Calculated properties

Crystal; Symmetry; Method; Volume of the unit cell (Z = 2) [Å³]
Cd₂ZnSe₃; Imm2; GGA-PBEsol; 313.7